According to r²SCAN, YRu₂Si₂ (space group I4/mmm) has a √⟨u²⟩ per Cartesian component for Y at 0 K of 0.040 Å, a √⟨u²⟩ per Cartesian component for Ru at 0 K of 0.032 Å and a √⟨u²⟩ per Cartesian component for Si at 0 K of 0.045 Å.
According to r²SCAN, Ti₂MnFe₃ (space group P6₃/mmc) has a largest local moment of 2.86 Bohr magnetons, a magnetic polarization J of 1.00 T and a Fermi-level spin polarization magnitude of 33 %.
According to r²SCAN, Na3NiH5 (space group Cmcm) has a formation energy relative to the convex hull of 9 meV atom⁻¹, an E_coh per atom of 2.42 eV/atom and a mass density of 2.29 g cm⁻³.
According to r²SCAN, CsHgScTe₃ (space group Cmcm) has a net spin moment of 0.0 Bohr magnetons per atom.
According to r2SCAN+U, Ni₃VO₄(AsO₄) (space group C2/m) has a gravimetric heat capacity at constant volume (298 K) of 0.552 J/(g K).
According to r²SCAN, Ge₂SiC (space group Pmm2) ((001) biaxial strain, ε = +1.5%) has a density of states within about 0.2 eV of the Fermi energy of 0.199 states/eV per atom, a ⟨vF⟩ of 9.264 10⁵ m/s, a directionally averaged bare plasma frequency of 5.604 eV and a direction-averaged ρλ of 16.09 10⁻¹⁶ Ω m².
According to r²SCAN, V₂Ir₃Ga (space group P4/mmm) has a density of states at the Fermi level of 0.58 per eV per atom.
At the r2SCAN with spin–orbit coupling level, conduction electrons in Sn₂Sb₂Te₄S (space group P3̄m1) (remark: The undoped crystal's own electrons and holes change the coefficient by 10 μV/K or more up to 10¹⁸ per cm³ at 300 K, up to 10¹⁹ at 600 K and up to 10²⁰ at 900 K, and the second set's often at heavier doping and lower temperature too. Those values, of which some even have their sign reversed, hang on the gap, and on giving electrons and holes the same relaxation time. r2SCAN usually makes a gap too narrow. HSE06 gives these bands a gap of 0.11 eV) shows a thermoelectric power at 900 K and a carrier density of 1e+18 cm⁻³ of 43 μV/K and a thermoelectric power at 900 K and a carrier density of 1e+20 cm⁻³ of -207 μV/K.
According to r2SCAN with spin–orbit coupling, thorium tetrachloride (ThCl₄) (space group I4₁/a) has a valence-band spin-splitting energy of 0.00 meV, a VB spin-splitting coefficient α of 0.00 eV Å, a conduction-band spin splitting of 0.00 meV and a linear spin-splitting coefficient of the conduction band of 0.00 eV Å.
According to r²SCAN, La2PdAuAg4 (space group P1) (P1 order with 67% unlike pairs) has a mass density of 9.760 g cm⁻³, an average nearest-neighbour interatomic distance of 2.903 Å, an a-axis lattice constant of 8.047 Å, a b lattice parameter of 8.071 Å and a lattice parameter c of 9.256 Å.
According to r2SCAN+rVV10, BaMn₂Sb₂ (space group I4/mmm) has a mean Bader charge on barium atoms of 1.35 e, a mean Bader charge on manganese atoms of 0.65 e and a mean Bader charge on antimony atoms of -1.33 e.
At the r²SCAN level, FePd6 (space group R-3m) (remark: the magnetic order is undecided) shows a net spin moment of 0.7 Bohr magnetons per atom.
According to PET-MAD-S 1.6 (machine-learned potential), Mg₄Hf₄Cu₃AgIn₄ (space group P4̄3m) has a lowest Γ-point phonon frequency excluding acoustic modes (imaginary reported as negative) of 45.89 cm^-1.
According to r2SCAN+rVV10, Ag₂MnGeTe₄ (space group Pmn2₁) has a maximum integrated spin magnetization within an atomic sphere of 4.33 Bohr magnetons and a total energy of the lowest non-AM ordering minus that of the lowest AM ordering of -6.2 meV per magnetic atom.
At the PET-OMat-S (machine-learned potential) level, TiAg (space group Pmma) (+2.4% biaxial strain parallel to (010), zero out-of-plane strain) shows a lowest Γ-point phonon frequency excluding acoustic modes (imaginary reported as negative) of 39.32 cm^-1.
According to r2SCAN shifted to the HSE06 gap, LiHfON (space group P4/mmm) has a long-wavelength limit of the optical refractive index n∞ of 3.14, an ε∞ of 9.84, a n at 589 nm of 2.18, a long-wavelength birefringence of 1.247, a Δn at 589 nm of 0.155 and a direct absorption onset at α = 1 μm⁻¹ of 0.75 eV.